| Crystal | Symmetry | Method | Result |
|---|---|---|---|
| Al3Ga2Zn2 | C2/m, no. 12 | r2SCAN | energy above hull (E_hull) 69 meV per atom; cohesive energy per atom 2.70 eV atom⁻¹; density of states at the Fermi level 0.34 per eV per atom; bare electronic specific heat coefficient γ 5.60 mJ/(mol K²); density 5.24 g/cm³ |
| Sc8CP3Te4 | R-3m | r2SCAN | energy above hull (E_hull) 42 meV per atom; cohesive energy per atom 5.12 eV atom⁻¹; density of states at the Fermi level 0.41 per eV per atom; bare electronic specific heat coefficient γ 15.4 mJ/(mol K²); density 4.81 g/cm³; spin-orbit-corrected formation energy per atom -1.422 eV atom⁻¹ |
| BSe3V | R-3, no. 148 | r2SCAN+rVV10 | energy above hull (E_hull) 67 meV per atom; cohesive energy per atom 4.41 eV atom⁻¹; density of states at the Fermi level 0.47 per eV per atom; bare electronic specific heat coefficient γ 5.60 mJ/(mol K²); density 5.29 g/cm³ |
| Ba2ScSe5Sn | Cmc2_1, no. 36 | r2SCAN+rVV10 | energy above hull (E_hull) 73 meV per atom; cohesive energy per atom 4.56 eV atom⁻¹; density of states at the Fermi level 0.34 per eV per atom; bare electronic specific heat coefficient γ 7.20 mJ/(mol K²); density 5.31 g/cm³; spin-orbit-corrected formation energy per atom -1.713 eV atom⁻¹ |
| InMgSc2 | Fm-3m, no. 225 | r2SCAN | energy above hull (E_hull) 5 meV per atom; cohesive energy per atom 3.40 eV atom⁻¹; density of states at the Fermi level 0.72 per eV per atom; bare electronic specific heat coefficient γ 6.84 mJ/(mol K²); density 4.25 g/cm³ |
| MnRhTe4 | P2/m, no. 10 | r2SCAN+rVV10 | energy above hull (E_hull) 32 meV per atom; cohesive energy per atom 3.63 eV atom⁻¹; density of states at the Fermi level 0.35 per eV per atom; bare electronic specific heat coefficient γ 4.98 mJ/(mol K²); density 7.35 g/cm³; spin-orbit-corrected formation energy per atom -0.413 eV atom⁻¹ |
| Ga5Rh | I4/mcm, no. 140 | r2SCAN | energy above hull (E_hull) 1 meV per atom; cohesive energy per atom 3.59 eV atom⁻¹; density of states at the Fermi level 0.37 per eV per atom; bare electronic specific heat coefficient γ 5.28 mJ/(mol K²); density 7.49 g/cm³ |
| Cu3Ga4MnY2 | P-4m2, no. 115 | r2SCAN | energy above hull (E_hull) 25 meV per atom; cohesive energy per atom 3.92 eV atom⁻¹; density of states at the Fermi level 0.43 per eV per atom; bare electronic specific heat coefficient γ 10.2 mJ/(mol K²); density 6.78 g/cm³ |
| CrRh9Ir2 | P4/mmm | r2SCAN | energy above hull (E_hull) 22 meV per atom; cohesive energy per atom 5.61 eV atom⁻¹; density of states at the Fermi level 1.04 per eV per atom; bare electronic specific heat coefficient γ 29.4 mJ/(mol K²); density 13.72 g/cm³; spin-orbit-corrected formation energy per atom -0.057 eV atom⁻¹ |
| TiNiPd2Pt2 | Pmc21 | r2SCAN | energy above hull (E_hull) 19 meV per atom; cohesive energy per atom 5.38 eV atom⁻¹; density of states at the Fermi level 0.55 per eV per atom; bare electronic specific heat coefficient γ 7.86 mJ/(mol K²); density 13.74 g/cm³; spin-orbit-corrected formation energy per atom -0.554 eV atom⁻¹ |
| Fe8Hf3Zn | R3m, no. 160 | r2SCAN | energy above hull (E_hull) 42 meV per atom; cohesive energy per atom 4.98 eV atom⁻¹; density of states at the Fermi level 0.76 per eV per atom; bare electronic specific heat coefficient γ 21.5 mJ/(mol K²); density 10.36 g/cm³; spin-orbit-corrected formation energy per atom -0.161 eV atom⁻¹ |
| AgNb6Pt | Pm-3, no. 200 | r2SCAN | energy above hull (E_hull) 108 meV per atom; cohesive energy per atom 6.03 eV atom⁻¹; density of states at the Fermi level 1.15 per eV per atom; bare electronic specific heat coefficient γ 21.68 mJ/(mol K²); density 10.18 g/cm³; spin-orbit-corrected formation energy per atom -0.147 eV atom⁻¹ |
| PdSc8Zn2 | C2/m, no. 12 | r2SCAN | energy above hull (E_hull) 65 meV per atom; cohesive energy per atom 3.85 eV atom⁻¹; density of states at the Fermi level 0.84 per eV per atom; bare electronic specific heat coefficient γ 21.7 mJ/(mol K²); density 4.24 g/cm³ |
| YIrInGa4 | P4/mmm | r2SCAN | energy above hull (E_hull) 29 meV per atom; cohesive energy per atom 4.15 eV atom⁻¹; density of states at the Fermi level 0.25 per eV per atom; bare electronic specific heat coefficient γ 4.13 mJ/(mol K²); density 8.43 g/cm³; spin-orbit-corrected formation energy per atom -0.579 eV atom⁻¹ |
| B2Co8YZr | Cmmm, no. 65 | r2SCAN | energy above hull (E_hull) 91 meV per atom; cohesive energy per atom 5.23 eV atom⁻¹; density of states at the Fermi level 0.80 per eV per atom; bare electronic specific heat coefficient γ 22.6 mJ/(mol K²); density 7.76 g/cm³ |
| In2Rh2O7 | Fd-3m | r2SCAN | energy above hull (E_hull) 41 meV per atom; cohesive energy per atom 4.55 eV atom⁻¹; density of states at the Fermi level 0.38 per eV per atom; bare electronic specific heat coefficient γ 10.0 mJ/(mol K²); density 7.39 g/cm³ |
| Al4Cr3 | I4/mmm, no. 139 | r2SCAN | energy above hull (E_hull) 115 meV per atom; cohesive energy per atom 3.65 eV atom⁻¹; density of states at the Fermi level 0.34 per eV per atom; bare electronic specific heat coefficient γ 5.60 mJ/(mol K²); density 4.53 g/cm³ |
| AuGe2MgSr | I-4m2, no. 119 | r2SCAN | energy above hull (E_hull) 18 meV per atom; cohesive energy per atom 3.53 eV atom⁻¹; density of states at the Fermi level 0.22 per eV per atom; bare electronic specific heat coefficient γ 2.60 mJ/(mol K²); density 6.95 g/cm³; spin-orbit-corrected formation energy per atom -0.597 eV atom⁻¹ |
| BaCaAu4In2 | R-3m | r2SCAN | energy above hull (E_hull) 75 meV per atom; cohesive energy per atom 3.45 eV atom⁻¹; density of states at the Fermi level 0.49 per eV per atom; bare electronic specific heat coefficient γ 9.20 mJ/(mol K²); density 9.92 g/cm³; spin-orbit-corrected formation energy per atom -0.623 eV atom⁻¹ |
| Pt2Si2Y | I4/mmm, no. 139 | r2SCAN | energy above hull (E_hull) 73 meV per atom; cohesive energy per atom 6.06 eV atom⁻¹; density of states at the Fermi level 0.54 per eV per atom; bare electronic specific heat coefficient γ 6.35 mJ/(mol K²); density 10.39 g/cm³; spin-orbit-corrected formation energy per atom -1.077 eV atom⁻¹ |
| CrGa2Ir4Sc | P4/mmm, no. 123 | r2SCAN | energy above hull (E_hull) 0.0 meV per atom; cohesive energy per atom 5.84 eV atom⁻¹; density of states at the Fermi level 0.33 per eV per atom; bare electronic specific heat coefficient γ 6.24 mJ/(mol K²); density 14.47 g/cm³; spin-orbit-corrected formation energy per atom -0.608 eV atom⁻¹ |
| P2Pd4Y | Pnma, no. 62 | r2SCAN | energy above hull (E_hull) 0.0 meV per atom; cohesive energy per atom 4.82 eV atom⁻¹; density of states at the Fermi level 0.32 per eV per atom; bare electronic specific heat coefficient γ 5.18 mJ/(mol K²); density 8.36 g/cm³ |
| Ti5Zn | Cmmm | r2SCAN | energy above hull (E_hull) 23 meV per atom; cohesive energy per atom 4.22 eV atom⁻¹; density of states at the Fermi level 0.62 per eV per atom; bare electronic specific heat coefficient γ 8.70 mJ/(mol K²); density 5.04 g/cm³ |
| Br6Se8Ta3 | P-1, no. 2 | r2SCAN+rVV10 | energy above hull (E_hull) 0.0 meV per atom; cohesive energy per atom 4.04 eV atom⁻¹; density of states at the Fermi level 0.06 per eV per atom; bare electronic specific heat coefficient γ 2.2 mJ/(mol K²); density 5.75 g/cm³; spin-orbit-corrected formation energy per atom -0.774 eV atom⁻¹ |